* BaAlSn3 (I4mm, tetragonal): r2SCAN principal component of the electric field gradient at the barium site -3.56 ×10²¹ V/m², EFG asymmetry (Ba) 0.00, abs(CQ) for Ba 20.3 MHz, highest nuclear quadrupole resonance frequency of barium 10.2 MHz, principal component of the electric field gradient at the aluminum site -0.42 ×10²¹ V/m², EFG asymmetry (Al) 0.00
* Ca2Pt3AgGa4 (P-4m2): r2SCAN principal component of the electric field gradient at the calcium site 1.42 ×10²¹ V/m², EFG asymmetry (Ca) 0.30, abs(CQ) for Ca 1.40 MHz, highest nuclear quadrupole resonance frequency of calcium 0.297 MHz, principal component of the electric field gradient at the silver site 8.24 ×10²¹ V/m², EFG asymmetry (Ag) 0.00
* LuMnF5 (C2/c): r2SCAN+U principal component of the electric field gradient at the lutetium site 18.7 ×10²¹ V/m², EFG asymmetry (Lu) 0.54, abs(CQ) for Lu 1581 MHz, highest nuclear quadrupole resonance frequency of lutetium 329 MHz, principal component of the electric field gradient at the manganese site -6.53 ×10²¹ V/m², EFG asymmetry (Mn) 0.18
* C14H10IN3O2 (P-1, triclinic): r2SCAN+rVV10 principal component of the electric field gradient at the iodine site 109 ×10²¹ V/m², EFG asymmetry (I) 0.13, abs(CQ) for I 1816 MHz, highest nuclear quadrupole resonance frequency of iodine 543 MHz